Simulation summary

Ag2BeCl4 (I-42m, #121) was studied in r2SCAN+rVV10 shifted to the HSE06 gap, where its refractive index perpendicular to the c axis at 589 nm equals 1.95 and its refractive index for 589 nm light polarised parallel to the c-axis equals 1.89.
B3 beryllium telluride (100) covered by tetragonal Bi2OS2(001) was studied in r2SCAN+rVV10, where its work of separation W_sep equals 0.717 J/m2, its minimum interfacial distance equals 2.10 Å and its interfacial dipole equals -1.68 eV.
ZrCr6P4 (P-6m2, #187) was studied in r²SCAN, where its log-log slope of magnetic moment versus volume equals 2.21 and its bulk modulus (K) equals 131 GPa.
Within r²SCAN, Y6In5Al (Cmmm, #65) is found to have an electric field gradient Vzz at Al of -0.03 ×10²¹ V/m².
LaTa5N4 (C2/m, #12) was studied in r²SCAN, where its volume equals 13.8 Å³/atom.
NbVO5 (Cc) was studied in HSE06, where its calculated direct gap Eg^dir equals 3.65 eV.
Within r2SCAN+rVV10 shifted to the HSE06 gap, AlAsSe4 (C2/c) is found to have a static index of refraction (electronic only) of 2.50, a clamped-ion dielectric permittivity ε(∞) of 6.24, an optical constant n at 589 nm of 2.90, a Δn(λ → ∞) of 0.321, a birefringence (λ = 589 nm) of 0.396 and a direct-transition absorption onset at α = 1 × 10⁴ cm⁻¹ of 1.97 eV.
NbMo2Tc3 (01-12) (P-3m1, #164) was studied in r2SCAN+rVV10, where its WF equals 4.10 eV.